DFT results

Task: estimate the PET-OMAD-S (machine-learned potential) result for monoclinic Al₂TeSSe [Cc].
Answer: unit-cell volume (20 atoms) 560.1 Å³

Q: What does vdW-DF-cx give for tetragonal ZrZnCu₂Se₄ [I4̄2m]?
A: The cell volume is 374.2 Å³ and the number of formula units Z is 2.

Q: What does LDA give for rhombohedral Sb₂Ga₃N₅ [R3m]?
A: The cell volume (hexagonal axes) is 401.9 Å³, the number of formula units Z is 3 and the volume per atom is 13.40 Å³.

Q: What does MACE-MPA-0 (machine-learned potential) give for WGe [P213]?
A: The unit-cell volume is 124.6 Å³ and the number of atoms in the cell is 8.

Q: What does r2SCAN give for monoclinic NpKRb₂F₆ [P2₁/c]?
A: The cell volume (Z = 2) is 420.0 Å³.

Q: What does r2SCAN give for tetragonal IrRhCo₂ [I4̄m2]?
A: The cell volume V is 100.7 Å³ and the number of formula units Z is 2.

Q: What does r²SCAN+rVV10 give for cubic RuTiPbNaO₆ [F4̄3m]?
A: The volume of the unit cell is 465.2 Å³ and the number of formula units Z is 4.

Q: What does r2SCAN give for ScCu2AlGa2 [Cccm]?
A: The conventional cell volume (24 atoms) is 368.0 Å³ and the volume per atom is 15.33 Å³.